DFT results

## Ru$_7$Co in P4/mmm
SevenNet-l3i5 (machine-learned potential) results
unit-cell volume: 108.9 Å³
number of atoms in the cell: 8

## K3Br2ClF6 in C2/m
PET-MAD-S 1.6 (machine-learned potential) results
cell volume: 543.0 Å³
number of atoms in the cell: 24
volume per atom: 22.63 Å³

## SnPbHgO2Cl2 in Cm
DFT-LDA results
volume of the unit cell (14 atoms): 275.0 Å³
volume per atom: 19.64 Å³

## La$_5$Ru$_2$Sb in I4/mcm
r2SCAN meta-GGA results
unit cell volume (Z = 4): 916.2 Å³

## HfZr$_5$O$_6$ in P$\bar{6}$2m
SCAN+rVV10 results
unit cell volume: 152.4 Å³
number of atoms in the cell: 12

## Nb$_{12}$IrGa$_3$ in Pmmm
r2SCAN meta-GGA results
volume of the conventional unit cell (Z = 1): 274.4 Å³

## Sc$_2$CoGaGe in C2/m
HSE06 hybrid DFT results
unit-cell volume: 341.4 Å³
number of atoms in the cell: 20

## Rb2Ag2TiSe4 in C222
rVV10 results
unit cell volume: 528.2 Å³
number of formula units Z: 2
volume per atom: 29.35 Å³

## ordered LiBr$_{0.75}$Cl$_{0.25}$ in R$\bar{3}$m
r²SCAN+rVV10 results
conventional cell volume (hexagonal axes): 460.6 Å³
number of atoms in the cell: 24

## ordered In$_{0.5}$Ga$_{0.5}$Se$_{0.5}$Te$_{0.5}$ in P3m1
rVV10 results
remark: doubtful: it relaxed to a cell whose proportions differ from the given one's by over 8%
unit cell volume (4 atoms): 124.0 Å³

## RbNaZnTe$_2$ in C2/c
DFT (PBEsol) results
volume of the conventional unit cell: 694.1 Å³
number of formula units Z: 4
volume per atom: 34.71 Å³

## EuSF in P4/nmm
r2SCAN meta-GGA results
volume of the conventional unit cell: 106.1 Å³
number of atoms in the cell: 6

## W$_5$Mo$_7$ in P2/m
DFT (PBEsol) results
unit cell volume: 186.1 Å³
number of formula units Z: 1

## BP in P6$_3$/mmc
DFT-LDA results
volume of the conventional unit cell: 61.71 Å³
number of formula units Z: 2

## Nb$_3$Ta$_2$Mo$_4$ in P$\bar{3}$m1
MACE-MPA-0 (machine-learned potential) results
volume of the unit cell (Z = 1): 153.0 Å³

## Y$_2$Sc$_2$AlInP$_6$ in P2/m
DFT (PBEsol) results
unit cell volume: 235.5 Å³
number of formula units Z: 1